Simulation summary

* Ba2Zn3GaAl4 (P-4m2): DFT-r2SCAN magnitude of CQ(Ga) 25.3 MHz, highest-frequency Ga NQR line 12.6 MHz
* C7H7NO6Zn (C2/c): r2SCAN+rVV10 magnitude of CQ(Zn) 18.0 MHz, highest-frequency Zn NQR line 5.01 MHz
* LaYNi2Ga2 (P-3m1): DFT-r2SCAN magnitude of CQ(Ga) 53.5 MHz, highest-frequency Ga NQR line 26.7 MHz
* Cs2InVBr6 (Fm-3m): r2SCAN+U+rVV10 magnitude of CQ(In) 1.31 MHz, highest-frequency In NQR line 0.210 MHz, zz component of the V electric-field-gradient tensor in its principal axis system 7.38 ×10²¹ V/m², asymmetry parameter of the electric field gradient at V 0.01, magnitude of CQ(V) 9.29 MHz, highest-frequency V NQR line 1.99 MHz
* RbNi(CN)2Br (I4/mmm): DFT-r2SCAN magnitude of CQ(Br) 123 MHz, highest-frequency Br NQR line 61.3 MHz
* CsNa(NH2)2 (P3221): DFT-r2SCAN magnitude of CQ(Na) 3.75 MHz, highest-frequency Na NQR line 1.90 MHz, zz component of the N electric-field-gradient tensor in its principal axis system -7.48 ×10²¹ V/m², asymmetry parameter of the electric field gradient at N 0.80, magnitude of CQ(N) 3.70 MHz, highest-frequency N NQR line 3.51 MHz
* In2UCl4F2 (C2/m): r2SCAN+rVV10 magnitude of CQ(Cl) 8.86 MHz, highest-frequency Cl NQR line 4.78 MHz, zz component of the F electric-field-gradient tensor in its principal axis system 3.61 ×10²¹ V/m², asymmetry parameter of the electric field gradient at F 0.22
* HfIrGe (P-62m): DFT-r2SCAN magnitude of CQ(Ge) 13.0 MHz, highest-frequency Ge NQR line 2.17 MHz
* KGdBeF6 (P21/m): DFT-r2SCAN magnitude of CQ(Gd) 281 MHz, highest-frequency Gd NQR line 149 MHz, zz component of the Be electric-field-gradient tensor in its principal axis system -0.079 ×10²¹ V/m², asymmetry parameter of the electric field gradient at Be 0.78, magnitude of CQ(Be) 0.101 MHz, highest-frequency Be NQR line 0.056 MHz
* Ca2LaGa6 (P6/mmm): DFT-r2SCAN magnitude of CQ(Ga) 12.1 MHz, highest-frequency Ga NQR line 6.88 MHz
* C10H10Cl3MnN2O (P-1): r2SCAN+rVV10 magnitude of CQ(O) 8.98 MHz, highest-frequency O NQR line 2.50 MHz
* Cs3RbK2I6 (C2/m): r2SCAN+rVV10 magnitude of CQ(K) 0.467 MHz, highest-frequency K NQR line 0.234 MHz
* CoIr2Zn (R3m): DFT-r2SCAN magnitude of CQ(Zn) 17.3 MHz, highest-frequency Zn NQR line 5.19 MHz
* HfCoZn (Cmcm): DFT-r2SCAN magnitude of CQ(Co) 13.4 MHz, highest-frequency Co NQR line 2.67 MHz, zz component of the Zn electric-field-gradient tensor in its principal axis system 8.16 ×10²¹ V/m², asymmetry parameter of the electric field gradient at Zn 0.44, magnitude of CQ(Zn) 24.1 MHz, highest-frequency Zn NQR line 6.97 MHz
* K3Pb2PaO6 (P-3m1): DFT-r2SCAN magnitude of CQ(O) 3.10 MHz, highest-frequency O NQR line 0.924 MHz
* C15H18Cl2S2 (C2/c): r2SCAN+rVV10 magnitude of CQ(Cl) 65.9 MHz, highest-frequency Cl NQR line 33.0 MHz
* CrTi2(PO4)3 (C2/c): r2SCAN+U magnitude of CQ(Ti) 27.4 MHz, highest-frequency Ti NQR line 5.81 MHz
* LaPdPtIn (P-6m2): DFT-r2SCAN magnitude of CQ(In) 347 MHz, highest-frequency In NQR line 57.8 MHz
* SrCaGe (Pnma): DFT-r2SCAN magnitude of CQ(Ca) 0.802 MHz, highest-frequency Ca NQR line 0.169 MHz, zz component of the Ge electric-field-gradient tensor in its principal axis system -1.20 ×10²¹ V/m², asymmetry parameter of the electric field gradient at Ge 0.89, magnitude of CQ(Ge) 5.71 MHz, highest-frequency Ge NQR line 0.888 MHz
* SrAlB3O6F2 (P21/c): DFT-r2SCAN magnitude of CQ(Al) 3.64 MHz, highest-frequency Al NQR line 1.06 MHz
* KNaNb2O6 (Pm): DFT-r2SCAN magnitude of CQ(Na) 0.454 MHz, highest-frequency Na NQR line 0.227 MHz
* C12H10Cl2N2O6 (P-1): r2SCAN+rVV10 magnitude of CQ(Cl) 70.5 MHz, highest-frequency Cl NQR line 35.5 MHz
* TaVGe (Pnma): DFT-r2SCAN magnitude of CQ(V) 4.08 MHz, highest-frequency V NQR line 0.855 MHz, zz component of the Ge electric-field-gradient tensor in its principal axis system -3.10 ×10²¹ V/m², asymmetry parameter of the electric field gradient at Ge 0.30, magnitude of CQ(Ge) 14.7 MHz, highest-frequency Ge NQR line 2.43 MHz
* C10H16B2N2O2 (C2/c): r2SCAN+rVV10 magnitude of CQ(O) 8.88 MHz, highest-frequency O NQR line 2.66 MHz, zz component of the N electric-field-gradient tensor in its principal axis system -7.17 ×10²¹ V/m², asymmetry parameter of the electric field gradient at N 0.69, magnitude of CQ(N) 3.54 MHz, highest-frequency N NQR line 3.27 MHz
* Co4B6O13 (I-43m): r2SCAN+U magnitude of CQ(B) 0.135 MHz, highest-frequency B NQR line 0.067 MHz
* CaCuScTe3 (Cmcm): r2SCAN+rVV10 magnitude of CQ(Cu) 3.66 MHz, highest-frequency Cu NQR line 1.83 MHz, zz component of the Sc electric-field-gradient tensor in its principal axis system 0.80 ×10²¹ V/m², asymmetry parameter of the electric field gradient at Sc 0.95, magnitude of CQ(Sc) 4.25 MHz, highest-frequency Sc NQR line 0.821 MHz
* CaLa2InC (P4/mmm): DFT-r2SCAN magnitude of CQ(La) 151 MHz, highest-frequency La NQR line 31.9 MHz, zz component of the In electric-field-gradient tensor in its principal axis system 0.62 ×10²¹ V/m², asymmetry parameter of the electric field gradient at In 0.00, magnitude of CQ(In) 11.5 MHz, highest-frequency In NQR line 1.92 MHz
* BaCu4O4 (P4/nbm): r2SCAN+U magnitude of CQ(O) 5.38 MHz, highest-frequency O NQR line 1.60 MHz
* La2CoHfO6 (P21/c): r2SCAN+U magnitude of CQ(Co) 101 MHz, highest-frequency Co NQR line 21.2 MHz, zz component of the Hf electric-field-gradient tensor in its principal axis system 3.69 ×10²¹ V/m², asymmetry parameter of the electric field gradient at Hf 0.98, magnitude of CQ(Hf) 301 MHz, highest-frequency Hf NQR line 57.8 MHz
* TaW4Mo (P21/m): DFT-r2SCAN magnitude of CQ(Mo) 0.595 MHz, highest-frequency Mo NQR line 0.178 MHz
* NiPt2Zn (Pmmm): DFT-r2SCAN magnitude of CQ(Zn) 6.90 MHz, highest-frequency Zn NQR line 1.92 MHz
* Ti2TaPtN (P4/mmm): DFT-r2SCAN magnitude of CQ(Ta) 2420 MHz, highest-frequency Ta NQR line 519 MHz, zz component of the N electric-field-gradient tensor in its principal axis system 0.13 ×10²¹ V/m², asymmetry parameter of the electric field gradient at N 0.00, magnitude of CQ(N) 0.063 MHz, highest-frequency N NQR line 0.047 MHz